{"compound": "Sr8S2TeSe5", "space_group": "Immm", "method": "GGA-PBEsol", "unit cell volume [Å³]": 951.9, "number of formula units Z": 2}